Computed values

| crystal | space group | theory | cell volume V (Z = 2) [Å³] |
|---|---|---|---|
| Au1 I2 Rb3 | I4/mmm | PBEsol | 554.8 |